compound & space group & theory & net magnetic moment [μB per formula unit] \\
\hline
MoNi$_2$S$_5$ & C2/m, monoclinic & r2SCAN+rVV10 & 0.10 \\